Computed values

[r2SCAN+rVV10 shifted to the HSE06 gap] C₆H₄Cu₂N₄S₂ (space group P2₁/c): theoretical offset of the absorption onset above the band gap = 0.05 eV, E_onset (direct absorption, α = 10/μm) = 3.33 eV, α_dir(589 nm) = 0.75 per μm, ideal PCE at 0.5 μm absorber thickness (direct transitions only) = 19.6 %
[r2SCAN+rVV10 shifted to the HSE06 gap] Cu₃Te₂O₆I₂ (space group C2/m): theoretical offset of the absorption onset above the band gap = 0.25 eV, E_onset (direct absorption, α = 10/μm) = 2.90 eV, α_dir(589 nm) = 0.00 per μm, ideal PCE at 0.5 μm absorber thickness (direct transitions only) = 6.4 %
[r2SCAN shifted to the HSE06 gap] Ga₂CuLiSe₄ (space group I4̄2m): theoretical offset of the absorption onset above the band gap = 0.06 eV, E_onset (direct absorption, α = 10/μm) = 2.64 eV, α_dir(589 nm) = 4.3 per μm, ideal PCE at 0.5 μm absorber thickness (direct transitions only) = 27.6 %
[r2SCAN+rVV10 shifted to the HSE06 gap] TaK₇As₄ (space group Pmn2₁): theoretical offset of the absorption onset above the band gap = 0.10 eV, E_onset (direct absorption, α = 10/μm) = 2.10 eV, α_dir(589 nm) = 10 per μm, ideal PCE at 0.5 μm absorber thickness (direct transitions only) = 22.3 %
[r2SCAN+rVV10 shifted to the HSE06 gap] Pt₂FrSe₃ (space group R3̄m): theoretical offset of the absorption onset above the band gap = 0.09 eV, E_onset (direct absorption, α = 10/μm) = 2.06 eV, α_dir(589 nm) = 13 per μm, ideal PCE at 0.5 μm absorber thickness (direct transitions only) = 24.9 %
[r2SCAN shifted to the HSE06 gap] CdAcSbO (space group P4/nmm): theoretical offset of the absorption onset above the band gap = 0.75 eV, E_onset (direct absorption, α = 10/μm) = 2.60 eV, α_dir(589 nm) = 1.6 per μm, ideal PCE at 0.5 μm absorber thickness (direct transitions only) = 12.6 %
[r2SCAN shifted to the HSE06 gap] MnBaLiS₃ (space group P2₁/m): theoretical offset of the absorption onset above the band gap = 0.13 eV, E_onset (direct absorption, α = 10/μm) = 1.93 eV, α_dir(589 nm) = 10 per μm, ideal PCE at 0.5 μm absorber thickness (direct transitions only) = 28.4 %
[r2SCAN+rVV10 shifted to the HSE06 gap] HgPbI₂ (space group R3m): theoretical offset of the absorption onset above the band gap = 0.45 eV, E_onset (direct absorption, α = 10/μm) = 3.13 eV, α_dir(589 nm) = 0.00 per μm, ideal PCE at 0.5 μm absorber thickness (direct transitions only) = 9.4 %
[r2SCAN+rVV10 shifted to the HSE06 gap] ZrBi₃Rb₃S₈ (space group R3̄m): theoretical offset of the absorption onset above the band gap = 0.34 eV, E_onset (direct absorption, α = 10/μm) = 2.85 eV, α_dir(589 nm) = 0.00 per μm, ideal PCE at 0.5 μm absorber thickness (direct transitions only) = 6.3 %
[r2SCAN+rVV10 shifted to the HSE06 gap] C₁₀H₁₀N₄O₂ (space group P1̄): theoretical offset of the absorption onset above the band gap = 0.04 eV, E_onset (direct absorption, α = 10/μm) = 3.27 eV, α_dir(589 nm) = 0.00 per μm, ideal PCE at 0.5 μm absorber thickness (direct transitions only) = 2.6 %
[r2SCAN+rVV10 shifted to the HSE06 gap] Ir₂S₂BrCl (space group Pmm2): theoretical offset of the absorption onset above the band gap = 0.02 eV, ideal PCE at 0.5 μm absorber thickness (direct transitions only) = 32.8 %
[r2SCAN+rVV10 shifted to the HSE06 gap] SrBa₂Na₃As₂P (space group Amm2): theoretical offset of the absorption onset above the band gap = 0.13 eV, E_onset (direct absorption, α = 10/μm) = 2.29 eV, α_dir(589 nm) = 4.8 per μm, ideal PCE at 0.5 μm absorber thickness (direct transitions only) = 25.9 %
[r2SCAN+rVV10 shifted to the HSE06 gap] Tl₂GeSe₃ (space group P1̄): theoretical offset of the absorption onset above the band gap = 0.30 eV, E_onset (direct absorption, α = 10/μm) = 2.27 eV, α_dir(589 nm) = 5.0 per μm, ideal PCE at 0.5 μm absorber thickness (direct transitions only) = 20.9 %
[r2SCAN+rVV10 shifted to the HSE06 gap] CuNaK₄As₂ (space group P6₃/mmc): theoretical offset of the absorption onset above the band gap = 0.72 eV, E_onset (direct absorption, α = 10/μm) = 1.99 eV
[r2SCAN shifted to the HSE06 gap] Ca₂SrF₇ (space group Cm): theoretical offset of the absorption onset above the band gap = 0.04 eV, E_onset (direct absorption, α = 10/μm) = 2.98 eV, α_dir(589 nm) = 0.00 per μm, ideal PCE at 0.5 μm absorber thickness (direct transitions only) = 5.8 %
[r2SCAN+rVV10 shifted to the HSE06 gap] Rb2N2Cl (space group C2/m): theoretical offset of the absorption onset above the band gap = 0.35 eV, E_onset (direct absorption, α = 10/μm) = 1.80 eV, α_dir(589 nm) = 42 per μm, ideal PCE at 0.5 μm absorber thickness (direct transitions only) = 18.7 %
[r2SCAN+rVV10 shifted to the HSE06 gap] C6H6FeN3O2S (space group P-1): theoretical offset of the absorption onset above the band gap = 0.08 eV, E_onset (direct absorption, α = 10/μm) = 2.82 eV, α_dir(589 nm) = 0.00 per μm, ideal PCE at 0.5 μm absorber thickness (direct transitions only) = 12.7 %
[r2SCAN+rVV10 shifted to the HSE06 gap] TiInBa₂Se₅ (space group Cmc2₁): theoretical offset of the absorption onset above the band gap = 0.12 eV, E_onset (direct absorption, α = 10/μm) = 3.18 eV, α_dir(589 nm) = 0.88 per μm, ideal PCE at 0.5 μm absorber thickness (direct transitions only) = 18.3 %
[r2SCAN+rVV10 shifted to the HSE06 gap] DyNa₂SbTe₄ (space group P2/m) (remark: 4f levels left out): theoretical offset of the absorption onset above the band gap = 0.48 eV, E_onset (direct absorption, α = 10/μm) = 2.17 eV, α_dir(589 nm) = 5.5 per μm, ideal PCE at 0.5 μm absorber thickness (direct transitions only) = 18.8 %
[r2SCAN+rVV10 shifted to the HSE06 gap] SbH (space group C2/m): theoretical offset of the absorption onset above the band gap = 0.62 eV, E_onset (direct absorption, α = 10/μm) = 2.46 eV, α_dir(589 nm) = 0.00 per μm, ideal PCE at 0.5 μm absorber thickness (direct transitions only) = 10.4 %
[r2SCAN shifted to the HSE06 gap] Hg₂CuBS₄ (space group I4̄): theoretical offset of the absorption onset above the band gap = 0.02 eV, E_onset (direct absorption, α = 10/μm) = 2.30 eV, α_dir(589 nm) = 7.7 per μm, ideal PCE at 0.5 μm absorber thickness (direct transitions only) = 31.8 %
[r2SCAN shifted to the HSE06 gap] Cu₂H₃F₆ (space group C2/c): theoretical offset of the absorption onset above the band gap = 0.03 eV, E_onset (direct absorption, α = 10/μm) = 0.68 eV, α_dir(589 nm) = 0.44 per μm
[r2SCAN+U shifted to the HSE06 gap] BaCrP₂O₈ (space group P3̄): theoretical offset of the absorption onset above the band gap = 0.14 eV, E_onset (direct absorption, α = 10/μm) = 2.24 eV, α_dir(589 nm) = 0.00 per μm, ideal PCE at 0.5 μm absorber thickness (direct transitions only) = 18.0 %
[r2SCAN+rVV10 shifted to the HSE06 gap] NbLi₂Br₆ (space group R3̄): theoretical offset of the absorption onset above the band gap = 0.12 eV, α_dir(589 nm) = 0.00 per μm, ideal PCE at 0.5 μm absorber thickness (direct transitions only) = 17.6 %